Formula & Symmetry & Functional & Remark & Result \\
\hline
Li2PuPN & I4/mcm & r2SCAN & - & volume of the conventional unit cell (Z = 4) 297.6 Å³; volume per atom 14.88 Å³ \\
monoclinic Co$_{2}$Lu$_{4}$Mg$_{3}$ & P2/m, #10 & HSE06 & - & cell volume (Z = 1) 204.7 Å³ \\
Ti3TaMo8 & Immm & r2SCAN & - & unit-cell volume (24 atoms) 380.6 Å³; volume per atom 15.86 Å³ \\
hexagonal AuIn$_{2}$IrLi$_{4}$ & P$\bar{6}$m2, #187 & r2SCAN & - & conventional cell volume (8 atoms) 143.6 Å³ \\
trigonal Al$_{2}$Ga$_{3}$N$_{6}$Sc & P31m, #157 & PBEsol & - & conventional cell volume 137.8 Å³; number of formula units Z 1; volume per atom 11.48 Å³ \\
orthorhombic Se$_{2}$Si & C222, #21 & r²SCAN+D3(BJ) & - & volume of the conventional unit cell (Z = 2) 148.2 Å³; volume per atom 24.70 Å³ \\
monoclinic MoO$_{3}$ & Cc, #9 & PET-OMAD-S (machine-learned potential) & - & unit cell volume (Z = 4) 219.7 Å³; volume per atom 13.73 Å³ \\
rhombohedral GeLa$_{2}$MgO$_{6}$ & R$\bar{3}$, #148 & PBEsol & - & cell volume (hexagonal axes) 348.8 Å³; number of formula units Z 3 \\
tetragonal C$_{2}$NbV & P4/mmm, #123 & PBEsol & - & unit cell volume (4 atoms) 40.39 Å³ \\
triclinic LiCN$_{4}$H$_{2}$O & P$\bar{1}$, #2 & r²SCAN+D3(BJ) & - & unit cell volume (Z = 2) 177.2 Å³ \\
LiCdF3 & P6322 & r2SCAN & - & volume of the conventional unit cell (Z = 2) 119.6 Å³ \\
tetragonal AgInS$_{2}$ & P$\bar{4}$m2, #115 & PET-OMAD-S (machine-learned potential) & - & unit cell volume (4 atoms) 95.41 Å³ \\
tetragonal B$_{2}$Co$_{2}$Sc & I4/mmm, #139 & r2SCAN & - & conventional cell volume 100.9 Å³; number of atoms in the cell 10 \\
tetragonal AgAsIn$_{2}$Te$_{2}$ & I$\bar{4}$m2, #119 & PBEsol & doubtful: it relaxed to a cell whose proportions differ from the given one's by over 8% & unit cell volume (Z = 2) 376.5 Å³ \\
rhombohedral Ba$_{7}$O$_{21}$Ta$_{6}$ & R$\bar{3}$m, #166 & r2SCAN & - & volume of the conventional unit cell (hexagonal axes, Z = 3) 1445 Å³ \\
tetragonal Mg$_{4}$RbSb$_{3}$ & P4/mmm, #123 & LDA & - & unit-cell volume 237.3 Å³; number of formula units Z 1; volume per atom 29.66 Å³ \\